Calculated properties

With G0W0 from r2SCAN (with r2SCAN's spin-orbit coupling added), we obtain for KZnAs [P6<sub>3</sub>/mmc, No. 194] a calculated lowest direct energy gap at the G0W0 level including spin–orbit interaction of 1.39 eV and a calculated energy difference between the lowest direct and fundamental quasiparticle gaps (G₀W₀ including spin–orbit coupling) of 0.00 eV. With G0W0 from r2SCAN (with r2SCAN's spin-orbit coupling added), we obtain for fluorite-type lead fluoride a calculated lowest direct energy gap at the G0W0 level including spin–orbit interaction of 6.87 eV and a calculated energy difference between the lowest direct and fundamental quasiparticle gaps (G₀W₀ including spin–orbit coupling) of 0.15 eV. Calculations on K<sub>2</sub>Li<sub>4</sub>Te<sub>3</sub> [I4/mmm, No. 139] with G0W0 from r2SCAN (with r2SCAN's spin-orbit coupling added) yield a calculated lowest direct energy gap at the G0W0 level including spin–orbit interaction of 4.15 eV and a calculated energy difference between the lowest direct and fundamental quasiparticle gaps (G₀W₀ including spin–orbit coupling) of 0.00 eV. Calculations on CsGaSbBr<sub>7</sub> [Cm, No. 8] with G0W0 from r2SCAN (with r2SCAN's spin-orbit coupling added) yield a calculated lowest direct energy gap at the G0W0 level including spin–orbit interaction of 4.84 eV and a calculated energy difference between the lowest direct and fundamental quasiparticle gaps (G₀W₀ including spin–orbit coupling) of 0.38 eV. With G0W0 from r2SCAN (with r2SCAN's spin-orbit coupling added), we obtain for Ba<sub>2</sub>H<sub>2</sub>Te [P-3m1, No. 164] a calculated lowest direct energy gap at the G0W0 level including spin–orbit interaction of 3.43 eV and a calculated energy difference between the lowest direct and fundamental quasiparticle gaps (G₀W₀ including spin–orbit coupling) of 0.34 eV. Calculations on calcium orthotellurate [P2<sub>1</sub>/c, No. 14] with G0W0 from r2SCAN (with r2SCAN's spin-orbit coupling added) yield a calculated lowest direct energy gap at the G0W0 level including spin–orbit interaction of 6.65 eV and a calculated energy difference between the lowest direct and fundamental quasiparticle gaps (G₀W₀ including spin–orbit coupling) of 0.31 eV. Calculations on TeO2 [P-421m] with G0W0 from r2SCAN (with r2SCAN's spin-orbit coupling added) yield a calculated lowest direct energy gap at the G0W0 level including spin–orbit interaction of 5.37 eV and a calculated energy difference between the lowest direct and fundamental quasiparticle gaps (G₀W₀ including spin–orbit coupling) of 0.91 eV. Calculations on cesium tetrafluoroarsenate(III) [P2<sub>1</sub>, No. 4] with G0W0 from r2SCAN (with r2SCAN's spin-orbit coupling added) yield a calculated lowest direct energy gap at the G0W0 level including spin–orbit interaction of 8.01 eV and a calculated energy difference between the lowest direct and fundamental quasiparticle gaps (G₀W₀ including spin–orbit coupling) of 0.04 eV.